Simulation summary

Formula	Symmetry	System	Method	Remark	Result
monoclinic RhPt$_5$	C2/m	-	PET-OMat-S (machine-learned potential)	-	minimum optical phonon frequency ω$_{min}$ at the Γ point (imaginary modes negative) 74.53 cm^-1
Y2Sc2InN5	C2/m	-	DFT-HSE06	-	calculated electronic band gap 2.0 eV
AgAuF6	R-3	-	DFT-r2SCAN	-	electronic band gap at the r2SCAN level without SOC 0.79 eV
YP2	P21/c	-	DFT-r2SCAN	-	calculated electronic band gap 0.0 eV
tetragonal V$_5$W$_4$Ru	P4/mmm	-	DFT-r2SCAN	-	plasma energy ħω_p 5.81 eV; Fermi velocity v$_F$ (rms) 6.10 ×10⁵ m/s; ρ·λ 9.74 ×10⁻¹⁶ Ω m²; minimum unscreened plasma frequency 5.00 eV; max. plasma freq. 6.18 eV; figure of merit ρλ along the optimal transport axis 8.69 ×10⁻¹⁶ Ω m²
monoclinic Mg$_2$ZrMnN$_4$	P2/m	-	DFT-r2SCAN	-	mean atomic volume 10 A^3/atom
rhombohedral Y$_2$C$_3$N$_6$	R-3c	(0001) biaxial strain, ε = +3.6%	DD-r2SCANH	-	calculated electronic band gap 6.3 eV
tetragonal MgCdSn$_2$As$_4$	I-4	at a temperature of 600 K	r2SCAN+rVV10	-	ω at 50% κ$_{ph}$ accumulation 30 cm^-1; ω at 90% κ$_{ph}$ accumulation 77 cm^-1
C2H8CdN4O8Re2S2	P-1	-	r2SCAN + spin-orbit coupling	-	valence-band spin splitting 0.00 meV; α (VB spin splitting) 0.00 eV Å; CB spin splitting 0.00 meV; spin-splitting strength α in the conduction band 0.00 eV Å
trigonal Ni$_2$Au$_3$CuSn$_6$	P-31m	-	DFT-PBEsol	-	ΔH$_f$ -0.2 eV atom⁻¹
orthorhombic Zr$_2$Ni$_2$Cu	Immm	-	DFT-r2SCAN	-	calculated electronic band gap 0.0 eV
(10-10) hexagonal MnFeSi surface	P-62m	10.9 Å thick layer	HSEsol	-	net spin moment 1.8 μB per atom
LaMgAuP2	P3m1	-	r2SCAN + spin-orbit coupling	The undoped crystal's own electrons and holes change the coefficient by 10 μV/K or more up to 10¹⁸ per cm³ at 600 K and up to 10¹⁹ at 900 K, and the second set's often at heavier doping and lower temperature too. Those values hang on the gap, and on giving electrons and holes the same relaxation time. r2SCAN usually makes a gap too narrow. HSE06 gives these bands a gap of 0.81 eV	intrinsic S at 600 K -14 μV K⁻¹
TaCoCuAl	F-43m	-	DFT-r2SCAN	-	mean atomic volume 13 A^3/atom
PtFe2Cl8	C2/m, no. 12	-	r2SCAN+U+rVV10	-	m$_h$ at 3° to the (001) plane normal 3.9 m_0; effective hole mass parallel to b 27 m_0; m$_h$* (3° from a) 28 m_0
monoclinic Ra$_2$BiTaO$_6$	C2/m	-	DFT-r2SCAN	-	effective mass of conduction electrons along a direction inclined 14° to the reciprocal lattice vector a* 0.67 m_0; electron effective mass m$_e$* at 14° from c 0.82 m_0; electron effective mass along b 0.85 m_0